DFT results

silver ruthenium tantalum oxide AgRuTaO₅ (Pc, #7)
functional: DFT-r2SCAN
unit cell volume: 952.0 Å³
number of formula units Z: 10

cubic vanadium monoxide
functional: optB88-vdW
unit cell volume (8 atoms): 75.76 Å³

Sc₄Ge₄NO₂F₂₇ (P1, #1)
functional: r2SCAN+rVV10
volume of the conventional unit cell: 576.1 Å³
number of formula units Z: 1

lanthanum scandium telluride La₂ScTe (R-3m, #166)
functional: DFT-PBEsol
unit cell volume (hexagonal axes, 12 atoms): 387.7 Å³